First-principles data

We ran DFT (r2SCAN) on zinc-blende MnSe [F-43m] and found that its density is 4.46 g/cm³ and its cohesive energy is 3.82 eV/atom. In experiments on MnSe (Fm-3m), the density is 5.55 g/cm³ (288 K). In experiments on MnSe (α, Fm-3m), the cohesive energy is 697.9 kJ/mol (0 K, mass spectrometry).

We ran r2SCAN+rVV10 on Tl2GeTe5 [P4/mbm] and found that its shear modulus is 12 GPa and its Young's modulus is 32 GPa.

We ran DFT (r2SCAN) on RbO3Br [R3m] (-1% biaxial strain in the (0001) plane) and found that its volume is 17.7 Å³ per atom.

We ran rev-vdW-DF2 on a two-dimensional structure of Janus PtSSe [P3m1] (2L) and found that its cleavage energy is 0.47 J/m².